Calculated properties

* colquiriite-type LiCaCrF₆: r2SCAN+U ΔEf -3.51 eV/atom
* K₂Ni₃S₄ in Fddd: r2SCAN rate of change of the band gap with pressure -6.6 meV/GPa, calculated dE_g/d ln V 0.17 eV, calculated derivative of the smallest direct gap with respect to ln V 0.13 eV, bulk modulus under hydrostatic loading 26.1 GPa
* Ba₃CaBe₂N₄ in Amm2: r2SCAN CBM effective mass 1.11 m_0
* ScTaPt₂ in Amm2: r2SCAN partial DOS of Sc 3d states at EF per eV and Sc atom 0.58, partial DOS of Ta 5d states at EF per eV and Ta atom 0.98, partial DOS of Pt 5d states at EF per eV and Pt atom 0.19
* HfTi3Mn4 in P4/mmm: r2SCAN partial DOS of Hf 5d states at EF per eV and Hf atom 0.73, partial DOS of Ti 3d states at EF per eV and Ti atom 1.02, partial DOS of Mn 3d states at EF per eV and Mn atom 1.03
* 9R polytype of BaIrO₃ in R-3m: r2SCAN logarithmic volume derivative of the magnetic moment 0.96, bulk modulus under hydrostatic loading 119 GPa
* Ca₄NiO₆ in R-3c, Cl substitutional on O (Cl_O), equilibrated with the crystal's decomposition phases: r2SCAN with HSE06 band edges (remark: further charges may be stable) formation energy in the 0 charge state with the Fermi level at the valence band maximum 2.43 eV
* MoPd₂Cu in P4/mmm: r2SCAN partial DOS of Mo 4d states at EF per eV and Mo atom 0.95, partial DOS of Pd 4d states at EF per eV and Pd atom 0.30, partial DOS of Cu 3d states at EF per eV and Cu atom 0.15
* LaMg₁₁Ag in C2/m, (001)-oriented surface, MgAg-terminated, with 2 Mg beneath: r2SCAN WF 3.67 eV
* Sr₄As₂O in I4/mmm: r2SCAN calculated density 4.46 g/cc, energy relative to the most stable decomposition products -41 meV/atom, cohesive energy per atom 4.10 eV/atom
* Ba5Sr2 in R-3m: PBEsol near-Fermi-level density of states (DOS, window half-width ≈ 0.2 eV) 1.288 states/eV per atom, G_VRH 6.41 GPa, polycrystalline Young's modulus (Hill) 15.88 GPa, C11 22.93 GPa, C12 5.15 GPa, C13 2.19 GPa
* Na₅GaGe₂ in P2₁/m: r2SCAN + spin-orbit coupling (remark: The undoped crystal's own electrons and holes change the coefficient by 10 μV/K or more up to 10¹⁹ per cm³ at 600 K and up to 10²⁰ at 900 K, and the second set's often at heavier doping and lower temperature too. Those values, of which some even have their sign reversed, hang on the gap, and on giving electrons and holes the same relaxation time. r2SCAN usually makes a gap too narrow. HSE06 gives these bands a gap of 0.38 eV) undoped σ/τ along the least conducting axis at room temperature 0.00053 ×10¹⁸ per Ω m s, undoped σ/τ along the least conducting axis at 600 K 0.083 ×10¹⁸ per Ω m s, undoped σ/τ along the least conducting axis at 900 K 0.56 ×10¹⁸ per Ω m s
* Y₈Pd₂Ag in C2/m: r2SCAN magnetisation μ0M 0.019 T, spin polarization at the Fermi level -7 %
* MnNi₆In in P4/mmm: r2SCAN mean Mn Bader volume 10.2 Å3, mean Ni Bader volume 11.9 Å3, mean In Bader volume 14.0 Å3
* GaP₀.₂₅As₀.₇₅/Al₀.₂₅Ga₀.₇₅As₀.₃₇₅P₀.₆₂₅ heterojunction, strained to GaAs (001): HSE06 + spin-orbit coupling CBO (Al0.25Ga0.75As0.375P0.625 − GaP0.25As0.75) 0.0213 eV, VBO (GaP0.25As0.75 − Al0.25Ga0.75As0.375P0.625) 0.248 eV, calculated band gap Eg of GaP0.25As0.75 1.51 eV, calculated band gap Eg of Al₀.₂₅Ga₀.₇₅As₀.₃₇₅P₀.₆₂₅ 1.78 eV
* Tl₆In₃Br₁₄ in P3: r2SCAN+rVV10 calculated minimum vertical gap between the valence and conduction bands 0.50 eV, calculated energy gap including spin-orbit interaction 0.44 eV
* Na₃InU₃Se₈ in R-3m: r2SCAN+rVV10 plasma energy 1.73 eV, RMS Fermi velocity 3.40 ×10⁵ m/s, product of resistivity and mean free path 57.8 ×10⁻¹⁶ Ω m², ωp,min 0.34 eV, maximum plasma energy ħω_p 2.11 eV, resistivity–mean free path product along the best axis 39.1 ×10⁻¹⁶ Ω m²
* Pa₂MoO₆ in I4/mmm: r2SCAN magnetic moment 0.00 Bohr magnetons per atom
* SrRu₂IrGa₄ in R-3m: r2SCAN near-Fermi-level density of states (DOS, window half-width ≈ 0.4 eV) 0.487 states/eV per atom
* LaUZn₂Sb₂O₂ in P4mm: HSE06 calculated minimum vertical gap between the valence and conduction bands 0.73 eV
* SrSeO4 in P21/c: BLYP calculated minimum vertical gap between the valence and conduction bands 3.43 eV
* Hf₃NbC₄ in R-3m: r2SCAN density of states at the Fermi level with spin-orbit coupling 0.23 per eV per atom, spin-orbit-corrected cohesive energy E_coh 7.85 eV/atom
* BaPtSi₃ in I4mm: r2SCAN frequency of the lowest Γ-point optical mode (negative values denote imaginary frequencies) 117.3 cm-1
* Li₂WCl₆ in R-3: r2SCAN+U+rVV10 mean W spin magnetic moment including the spin polarization it induces 2 μB